Calculated properties

At the PET-MAD-S 1.6 (machine-learned potential) level, NaScIn2Cl6 (R3) shows a conventional cell volume (hexagonal axes) of 830.8 Å³, a number of atoms in the cell of 30 and a volume per atom of 27.69 Å³.
At the r²SCAN level, orthorhombic Y3Rh2Sn7 (Cmmm, No. 65) shows a unit cell volume (Z = 2) of 578.9 Å³.
At the PET-MAD-S 1.6 (machine-learned potential) level, monoclinic Pt2ZnCoO4 (P2/m, No. 10) shows a cell volume V of 85.62 Å³ and a number of atoms in the cell of 8.
According to HISS, tetragonal CoPtNi2Ag4 (I4mm, No. 107) (remark: doubtful) has a volume of the unit cell (Z = 2) of 248.2 Å³.
According to r²SCAN, tetragonal ScPd2Si2 (I4/mmm, No. 139) has a volume of the conventional unit cell of 160.0 Å³ and a number of atoms in the cell of 10.
At the HSE level, tetragonal NiTa2S6 (P42/mnm, No. 136) shows a unit cell volume (18 atoms) of 346.9 Å³ and a volume per atom of 19.27 Å³.
At the PET-OMat-S (machine-learned potential) level, tetragonal NbAs (niobium monoarsenide) (I41md, No. 109) shows a conventional cell volume (Z = 4) of 142.9 Å³.
At the r²SCAN+rVV10 level, BiSc2O5 (P21/c) shows a cell volume of 804.5 Å³ and a number of atoms in the cell of 64.
According to r²SCAN+D3(BJ)-ATM, orthorhombic Sc3GaSi2 (Immm, No. 71) has a unit cell volume (12 atoms) of 220.3 Å³.
At the r²SCAN+U level, tetragonal MgB2O4 (magnesium metaborate) (I-4, No. 82) shows a volume of the unit cell of 115.6 Å³, a number of atoms in the cell of 14 and a volume per atom of 8.260 Å³.
According to GGA-PBE, orthorhombic TaNb2Bi3 (Cmme, No. 67) has a unit-cell volume of 611.0 Å³, a number of formula units Z of 4 and a volume per atom of 25.46 Å³.
At the r²SCAN level, tetragonal Pd15CuIn4 (P4/mmm, No. 123) shows a unit cell volume of 312.4 Å³, a number of formula units Z of 1 and a volume per atom of 15.62 Å³.